First-principles data

Q: What does WC give for La2TaNbO8 (space group Cm) (SL with (m, n) = (2, 2))?
A: The computed band gap is 2.94 eV.

Q: What does r2SCAN give for Ba2Rh5Ga4 (space group Fmmm)?
A: The interband ε2 (0.5 eV) is 83, the interband ε2 (0.75 eV) is 38, the interband ε2 (1 eV) is 27, the interband ε2 (1.25 eV) is 27, the interband ε2 (1.5 eV) is 19 and the interband ε2 (2 eV) is 14.

Q: What does r2SCAN give for Y3RhGa3 (space group C2/m)?
A: The absorption of a small sphere in water (400 to 700 nm) is 20 μm²/μm³ and the absorption of a small sphere in water (700 to 1350 nm) is 6.2 μm²/μm³.

Q: What does r2SCAN shifted to the HSE06 gap give for Dion–Jacobson layered perovskite CsLaNb2O7?
A: The refractive index at 589 nm (across c) is 2.07 and the refractive index at 589 nm (along c) is 2.11.

Task: estimate the r2SCAN result for VW2Si6 (space group C222).
Answer: absorption of a small sphere in water (400 to 700 nm) 7.4 μm²/μm³ and absorption of a small sphere in water (700 to 1350 nm) 1.6 μm²/μm³

Task: estimate the PBEsol result for SrIn2Ag3 (space group P6/mmm).
Answer: volume 22.7 Å³ per atom

Q: What does r2SCAN+rVV10 with HSE06 band edges give for I-43d Bi4Si3O12(110) on Ia-3 In2O3(110)?
A: The valence offset (film less substrate) is 0.78 eV.

Task: estimate the MACE-MPA-0 (machine-learned potential) result for LiIrS2 (space group R-3m).
Answer: energy of formation -0.66 eV per atom

Task: estimate the r2SCAN result for PbO2 (space group C2/m) (evaluated at temperature T = 600 K).
Answer: lattice thermal conductivity within one 100 nm grain (a) 2.4 W/(m K), lattice thermal conductivity within one 100 nm grain (b) 5.1 W/(m K) and lattice thermal conductivity within one 100 nm grain (c) 2.0 W/(m K)

Q: What does G0W0+BSE give for IO2F (space group Cc)?
A: The binding energy of the lowest direct exciton is 0.769 eV, the energy of the lowest bright exciton is 3.454 eV and the refractive index at 589 nm with excitons is 2.237.

Q: What does r2SCAN+rVV10 with HSE06 band edges give for a P4_2/mnm MnO2(101)/R-3 MnTiO3(0001) heterostructure?
A: The valence offset (film less substrate) is -0.53 eV and the conduction offset (film less substrate) is -2.11 eV.

Q: What does r2SCAN give for La2SnS5 (space group Pbam)?
A: The electrons per atom (filled shells, S 3p) is 4.6 and the band centre from the valence band top (filled shells, S 3p) is -2.66 eV.

Task: estimate the r2SCAN + SOC result for holes in UO2(SeO3) (space group P21/m).
Answer: highest power factor over relaxation time (300 K) 8.3 ×10¹⁰ W/(m K² s), highest power factor over relaxation time (600 K) 15 ×10¹⁰ W/(m K² s) and highest power factor over relaxation time (900 K) 20 ×10¹⁰ W/(m K² s)

Q: What does r2SCAN give for K2TiF6 (space group P6_3mc)?
A: The gap slope with pressure is -0.1 meV/GPa, the computed gap slope with log volume is 0.00 eV, the computed least direct gap slope with log volume is 0.00 eV and the hydrostatic bulk modulus is 27.5 GPa.

Q: What does r2SCAN give for AuIrS2 (space group C2/c)?
A: The energy above hull is 80 meV/atom, the cohesive energy is 4.47 eV/atom, the density is 10.08 g/cm³ and the formation energy with spin-orbit coupling is -0.351 eV/atom.

Q: What does r2SCAN+U give for SrHoCuFeO5 (space group P4mm) (remark: 4f moments left out)?
A: The largest atomic moment is 3.72 μB, the magnetisation is 0.00 T and the lead of parallel spins over the best other order is -128 meV per magnetic atom.

Task: estimate the PBEsol result for Sr3NiO (space group Pm-3m).
Answer: energy of formation -0.92 eV per atom

Task: estimate the LDA result for Ti2PtNiSi2 (space group R3m).
Answer: volume 15.1 Å³ per atom

Task: estimate the r2SCAN result for CaCdO2 (space group P3121).
Answer: density 4.727 g/cm³, mean distance to the nearest neighbour 2.183 Å, lattice constant a 5.741 Å, lattice constant c 6.811 Å and mean distance from the Ca site to its 4 nearest neighbours 2.264 Å

Q: What does r2SCAN+rVV10 give for GeTeSe (space group Pmm2)?
A: The computed band gap with spin-orbit coupling is 0.00 eV.

Q: What does rev-vdW-DF2 give for Zn4SSe2Te (space group Amm2) (remark: doubtful: it includes the strain energy of another functional's geometry)?
A: The energy of formation is -0.63 eV per atom.

Task: estimate the r2SCAN result for SrLa3In4 (space group P4/mmm).
Answer: interband ε2 (0.5 eV) 16, interband ε2 (0.75 eV) 27, interband ε2 (1 eV) 34, interband ε2 (1.25 eV) 35, interband ε2 (1.5 eV) 31 and interband ε2 (2 eV) 25

Q: What does r2SCAN give for LuAu4 (space group I4/m)?
A: The states at the Fermi level per eV per atom of its element (Lu 5d) is 0.53, the states at the Fermi level per eV per atom of its element (Lu 4f) is 0.001 and the states at the Fermi level per eV per atom of its element (Au 5d) is 0.050.

Q: What does r2SCAN+U give for Sr2NiNbO6 (space group C2/m)?
A: The mean Bader charge (Sr) is 1.64 e, the mean Bader charge (Ni) is 1.48 e, the mean Bader charge (Nb) is 2.78 e and the mean Bader charge (O) is -1.26 e.

Task: estimate the r2SCAN result for Sc8CSe4S3 (space group R-3m).
Answer: nearest neighbours (Sc–C) 2.34 Å, nearest neighbours (Sc–S) 2.55 Å and nearest neighbours (Sc–Se) 2.72 Å

Q: What does HSE06 + SOC give for valence-band holes in Cs2PtC2 (space group P-3m1)?
A: The Seebeck coefficient at 900 K (doping 1e+18 per cm³) is 734 μV/K, the Seebeck coefficient at 900 K (doping 1e+19 per cm³) is 536 μV/K, the Seebeck coefficient at 900 K (doping 1e+20 per cm³) is 336 μV/K and the Seebeck coefficient at 900 K (doping 1e+21 per cm³) is 130 μV/K.

Q: What does HSE06 give for a Mn3SiO4F2(100) slab (space group Pnma) (terminated by 2 F over MnO, from the bulk band edges)?
A: The surface electron affinity is 2.58 eV.

Task: estimate the r2SCAN result for Ru5Ga4Ge (space group P4/mmm).
Answer: unscreened plasma energy of free electrons 6.86 eV, least unscreened plasma energy over polarisations 6.21 eV, lowest plasmon 19.73 eV, sunlight absorbed by an opaque piece 38 %, daylight through a 10 nm film 41 % and width of hyperbolic range 0.00 eV

Task: estimate the r2SCAN result for Ca2MgPd2 (space group P4/mbm).
Answer: electrons per atom (filled shells, Pd 4d) 9.7 and band centre from the Fermi level (filled shells, Pd 4d) -2.85 eV

Q: What does PBEsol give for Mg2BiSbO6 (space group R-3)?
A: The lowest optical phonon at the zone centre (negative if imaginary) is 100.1 cm⁻¹, the mean electronic relative permittivity is 4.722, the long-wavelength refractive index (mean over directions) is 2.173 and the birefringence (extraordinary less ordinary index) is -0.061.

Task: estimate the r2SCAN result for Cs4PrAc3O8 (space group R-3m) (remark: 4f levels left out).
Answer: computed band gap 2.77 eV

Q: What does r2SCAN give for BiCu3S3 (space group P212121) (remark: signs depend on the cell's orientation)?
A: The piezoelectric stress coefficient (e14) is 0.23 C/m², the piezoelectric stress coefficient (e25) is 0.11 C/m² and the piezoelectric stress coefficient (e36) is 0.21 C/m².